Simulation summary

hybrid DFT (HSE06) gives ZnCdCa$_{2}$Se$_{4}$ [Pmm2] (remark: doubtful: it includes the strain energy of another functional's geometry) an energy relative to the I-42m order of 5.102 meV/atom.